First-principles data

Compound & Symmetry & Case & Theory & Remark & Lattice thermal conductivity along the a axis within a single 100 nm grain [W m⁻¹ K⁻¹] & Single-grain lattice thermal conductivity κ$_l$ (b axis, 100 nm grain) [W m⁻¹ K⁻¹] & Intragranular κ$_{lat}$ along the c axis (grain size 100 nm) [W m⁻¹ K⁻¹] \\
\hline
monoclinic Sc$_4$N$_2$Se$_3$ & C2/m & temp. 600 K & r2SCAN & - & 1.7 & 2.9 & 1.9 \\
CoAuS2 & R-3m & at 300 K & r2SCAN & - & 19 & 19 & 11 \\
rhombohedral SrSi(BO$_3$)$_2$ & R$\bar{3}$ & temp. 300 K & r2SCAN & - & 9.7 & 9.7 & 3.4 \\
orthorhombic CuMnZrS$_4$ & Imma & temp. 300 K & r2SCAN & metallic, and in good metals electrons carry most of the heat; the lattice part leaves out scattering by electrons, so may be too high & 2.4 & 1.9 & 1.5 \\